DFT results

Calculations on FeCuAsI (space group P2_1) with r²SCAN+rVV10 yield a total spin moment per formula unit of 0.00 μB.

Calculations on perovskite PrScO3 with DFT (PBE) (remark: 4f moments left out) yield a total spin moment per formula unit of 0.00 μB.

With AM05, we obtain for La3Ni (space group Pnma) a total spin moment per formula unit of 0.00 μB.

Calculations on Mg32Rh31InSi32 (space group Cm) with r2SCAN meta-GGA yield a total spin moment per formula unit of 0.00 μB.

With r2SCAN meta-GGA, we obtain for Ba4IrO6 (space group R-3c) a total spin moment per formula unit of 0.00 μB.

With DFT (PBE), we obtain for NaCoF3 (space group Pnma) a total spin moment per formula unit of 0.00 μB.

Calculations on Nb2PdSn2 (space group P6_3/mmc) with r2SCAN meta-GGA yield a total spin moment per formula unit of 0.00 μB.

Calculations on GaOsO4 (space group I41md) with r2SCAN meta-GGA yield a total spin moment per formula unit of 0.00 μB.

With r2SCAN meta-GGA, we obtain for SrTi2O5 (space group C2) a total spin moment per formula unit of 0.00 μB.

Calculations on Heusler Mn2VGa (space group Fm-3m) with BLYP yield a total spin moment per formula unit of 1.97 μB.

Calculations on Hf3VGa2N2 (space group P3m1) with r2SCAN meta-GGA yield a total spin moment per formula unit of 0.00 μB.

With r²SCAN+rVV10, we obtain for Rh4Fe (space group I4/m) (remark: not the ground state) a total spin moment per formula unit of 4.14 μB.

Calculations on ZrSnS3 (space group Pnma) with r²SCAN+rVV10 yield a total spin moment per formula unit of 0.00 μB.

Calculations on La3I7 (space group P-3) with r²SCAN+rVV10 yield a total spin moment per formula unit of 0.00 μB.

With r2SCAN meta-GGA, we obtain for Li2SiO3 (space group C2/c) a total spin moment per formula unit of 0.00 μB.

Calculations on EuAg4Ga (space group P-6m2) with r2SCAN meta-GGA yield a total spin moment per formula unit of 7.12 μB.

With HSE06 hybrid DFT, we obtain for Be2GeSiP4 (space group I-4) a total spin moment per formula unit of 0.00 μB.

Calculations on Ra3Bi4O12 (space group Im-3m) with r2SCAN meta-GGA yield a total spin moment per formula unit of 0.00 μB.

With rMS-RPBEl, we obtain for Cr2CdC (space group R3m) (remark: another spin order may be lower) a total spin moment per formula unit of 2.46 μB.

Calculations on La2MgCoZn (space group P4/mmm) with r2SCAN meta-GGA yield a total spin moment per formula unit of 0.00 μB.

Calculations on rhombohedral HgTiO3 (space group R3c) with DFT-LDA yield a total spin moment per formula unit of 0.00 μB.

With PBEsol+U, we obtain for DyBiV2O8 (space group I-4m2) (remark: another spin order may be lower) a total spin moment per formula unit of 5.00 μB.

With DFT (PBE), we obtain for FeTaO4 (space group I41md) a total spin moment per formula unit of 0.00 μB.

With r²SCAN+rVV10, we obtain for L12 ScRh3 a total spin moment per formula unit of 0.00 μB.

Calculations on LuIrB2 (space group Pnma) with r2SCAN meta-GGA yield a total spin moment per formula unit of 0.00 μB.

With r2SCAN meta-GGA, we obtain for Zr6Hg2C5 (space group R-3m) a total spin moment per formula unit of 0.00 μB.

Calculations on TaVSe5 (space group C2/m) with DFT (PBE) (remark: another spin order may be lower) yield a total spin moment per formula unit of 0.74 μB.

With r2SCAN meta-GGA, we obtain for PbAlIrO6 (space group P-31c) a total spin moment per formula unit of 0.00 μB.

With r2SCAN meta-GGA, we obtain for NaSiB6 (space group Cmce) a total spin moment per formula unit of 0.00 μB.

With r²SCAN+rVV10, we obtain for Hf4C3O (space group Cmmm) a total spin moment per formula unit of 0.00 μB.

Calculations on LiCu2B (space group Cmcm) with r²SCAN+rVV10 yield a total spin moment per formula unit of 0.00 μB.

Calculations on Cs11Sb3O13 (space group P1) with r2SCAN meta-GGA yield a total spin moment per formula unit of 0.00 μB.